Computed values

Q: What does DFT-LDA give for rock-salt SnTe (Fm-3m)?
A: The unit cell volume is 244.0 Å³ and the number of atoms in the cell is 8.